Ba1 Ni1 Pd1 Sb2 (I-4m2, No. 119) / r2SCAN / mean Bader atomic volume of barium: 26.4 Å^3 / mean Bader atomic volume of nickel: 16.7 Å^3 / mean Bader atomic volume of palladium: 21.4 Å^3 / mean Bader atomic volume of antimony: 27.8 Å^3
Cu1 Ga3 Pd2 Zn3 (P-62m, No. 189) / r2SCAN / mean Bader atomic volume of palladium: 17.7 Å^3 / mean Bader atomic volume of copper: 13.5 Å^3 / mean Bader atomic volume of zinc: 12.8 Å^3 / mean Bader atomic volume of gallium: 14.2 Å^3
ordered Cs0.5Rb0.125K0.375I (R-3m, No. 166) / r2SCAN+rVV10 / mean Bader atomic volume of cesium: 41.8 Å^3 / mean Bader atomic volume of rubidium: 30.2 Å^3 / mean Bader atomic volume of potassium: 23.9 Å^3 / mean Bader atomic volume of iodine: 63.9 Å^3
Fe2 Ir1 Ni1 (I4/mmm, No. 139) / r2SCAN / mean Bader atomic volume of iron: 10.0 Å^3 / mean Bader atomic volume of nickel: 11.2 Å^3 / mean Bader atomic volume of iridium: 18.1 Å^3